When BaS₄Y₂ in Cmcm is calculated with r²SCAN+rVV10, the mean on-site force constant Φii of Ba is 82 N/m, the mean on-site force constant Φii of Y is 137 N/m and the mean on-site force constant Φii of S is 100 N/m.

We ran r²SCAN on Gd₄GeO₈ in Pnma and found that its mean on-site force constant Φii of Gd is 234 N/m, its mean on-site force constant Φii of Ge is 566 N/m and its mean on-site force constant Φii of O is 191 N/m.

When EuK₃O₈V₂ in P2₁/m is calculated with r²SCAN, the mean on-site force constant Φii of K is 40 N/m, the mean on-site force constant Φii of Eu is 187 N/m, the mean on-site force constant Φii of V is 820 N/m and the mean on-site force constant Φii of O is 221 N/m.

When La3Cu4P4O2 in I4/mmm is calculated with r²SCAN, the mean on-site force constant Φii of La is 162 N/m, the mean on-site force constant Φii of Cu is 63 N/m, the mean on-site force constant Φii of P is 129 N/m and the mean on-site force constant Φii of O is 140 N/m.

We ran r²SCAN on AgScSnS4 in Imma and found that its mean on-site force constant Φii of Ag is 53 N/m, its mean on-site force constant Φii of Sc is 122 N/m, its mean on-site force constant Φii of Sn is 155 N/m and its mean on-site force constant Φii of S is 122 N/m.

When Sr2TiO4 in P21/c is calculated with r²SCAN, the mean on-site force constant Φii of Sr is 114 N/m, the mean on-site force constant Φii of Ti is 608 N/m and the mean on-site force constant Φii of O is 183 N/m.

When NaGdO2 in I41/amd is calculated with r²SCAN, the mean on-site force constant Φii of Na is 69 N/m, the mean on-site force constant Φii of Gd is 229 N/m and the mean on-site force constant Φii of O is 131 N/m.

When hexagonal Li3Sb in P63/mmc is calculated with r²SCAN, the mean on-site force constant Φii of Li is 37 N/m and the mean on-site force constant Φii of Sb is 84 N/m.

When ZrCuSiAs-type AsLaOZn is calculated with r²SCAN, the mean on-site force constant Φii of La is 172 N/m, the mean on-site force constant Φii of Zn is 73 N/m, the mean on-site force constant Φii of As is 111 N/m and the mean on-site force constant Φii of O is 133 N/m.

We ran r²SCAN on beta-F₂Pb and found that its mean on-site force constant Φii of Pb is 91 N/m and its mean on-site force constant Φii of F is 45 N/m.